Crystal & Space group & Functional & Result & expt. \\
\hline
Ru3Si & P4/mmm & the RPA on formation and cohesion (on r2SCAN's orbitals) & cohesive energy E$_{coh}$ from ACFDT-RPA 6.26 eV per atom; ΔE$_{f}$^RPA -0.21 eV per atom & - \\
cotunnite-type barium bromide & - & the RPA on formation and cohesion (on r2SCAN's orbitals) & cohesive energy E$_{coh}$ from ACFDT-RPA 3.95 eV per atom; ΔE$_{f}$^RPA -2.57 eV per atom & cohesive energy = 275.8 kcal/mol, formation enthalpy = -755 kJ/mol (298 K) \\
Br1 Cu2 I1 & C2/m & the RPA on formation and cohesion (on r2SCAN's orbitals) & cohesive energy E$_{coh}$ from ACFDT-RPA 2.55 eV per atom; ΔE$_{f}$^RPA -0.33 eV per atom & - \\
In3 Zn1 Zr2 & Cmmm & the RPA on formation and cohesion (on r2SCAN's orbitals) & cohesive energy E$_{coh}$ from ACFDT-RPA 3.76 eV per atom & - \\
Ga2 Mg1 & P6$_{3}$/mmc & the RPA on formation and cohesion (on r2SCAN's orbitals) & cohesive energy E$_{coh}$ from ACFDT-RPA 2.41 eV per atom; ΔE$_{f}$^RPA -0.135 eV per atom & Ga2 Mg1 (phase not stated): formation enthalpy = -34.2 kJ/mol (referred to solid Mg and solid Ga) \\
Sc2 Sn1 & P6$_{3}$/mmc & the RPA on formation and cohesion (on r2SCAN's orbitals) & cohesive energy E$_{coh}$ from ACFDT-RPA 4.26 eV per atom & - \\
Ge2 Ir3 Sr1 & P6/mmm & the RPA on formation and cohesion (on r2SCAN's orbitals) & cohesive energy E$_{coh}$ from ACFDT-RPA 5.68 eV per atom; ΔE$_{f}$^RPA -0.516 eV per atom & - \\